Simulation summary

HSE06 hybrid DFT gives In₂SeTe [Ima2] a unit cell volume of 494.8 Å³ and a number of formula units Z of 4.
rVV10 gives Sc₂Se₂Te [R3̄m] a volume of the conventional unit cell (hexagonal axes) of 403.6 Å³ and a number of atoms in the cell of 15.
r²SCAN+rVV10 predicts that ZnCl2 [R-3m] has a cell volume V (hexagonal axes, 9 atoms) of 188.6 Å³.
r2SCAN meta-GGA predicts that CsP₂Rh₂ [I4/mmm] has a volume of the unit cell of 223.3 Å³ and a number of formula units Z of 2.
r²SCAN+rVV10 gives B₂BaIr₂ [I4/mmm] a conventional cell volume of 175.3 Å³, a number of formula units Z of 2 and a volume per atom of 17.53 Å³.
PET-OMat-S (machine-learned potential) predicts that stannic oxide [P6₂22] has a unit cell volume (9 atoms) of 208.3 Å³.
MACE-MPA-0 (machine-learned potential) predicts that Pt4TiSi3 [Pm] has a conventional cell volume (8 atoms) of 126.5 Å³ and a volume per atom of 15.81 Å³.
r2SCAN meta-GGA predicts that cupric bromide [I4̄2d] has a unit cell volume of 323.5 Å³ and a number of atoms in the cell of 12.
MS-B86bl predicts that BCa₂IN₂ [R3̄m] has a unit cell volume (hexagonal axes, 18 atoms) of 380.0 Å³.
r2SCAN meta-GGA predicts that Cu₃Ni₂Zn₄ [C2/m] has a cell volume V of 214.9 Å³ and a number of atoms in the cell of 18.
DFT (PBEsol) predicts that ordered In₀.₇₅Ga₀.₂₅Sb [P4̄3m] has a unit cell volume (8 atoms) of 264.4 Å³ and a volume per atom of 33.05 Å³.
DFT-LDA predicts that La3MgN [P4/mmm] has a conventional cell volume of 130.0 Å³ and a number of atoms in the cell of 5.